| Formula | Symmetry | Functional | Remark | Maximum zone-center phonon frequency (no LO-TO splitting) [1/cm] |
|---|---|---|---|---|
| LaBiO₃ | R3̄, no. 148 | DFT (r2SCAN) | without LO-TO splitting | 566 |
| Li2AgAs | P63/mmc | hybrid DFT (HSE06) | without LO-TO splitting | 446 |